Calculated properties

When GaSb containing 10^18.82 Zn atoms/cm³, grown at 400 °C and anion richness 1 (0 = anion-poor, 1 = anion-rich) is calculated with VASP (PBEsol with hybrid band edges), the log₁₀ of the free-hole density n_h in cm⁻³ is 18.82, the log₁₀ solid solubility (cm⁻³) is 20.21 and the supersaturation of the dopant is -0.490 eV.

We ran GGA-PBE on KLiNb2O6 in R3, No. 146 and found that its m_h* (harmonic average over directions) is 1.758 m0.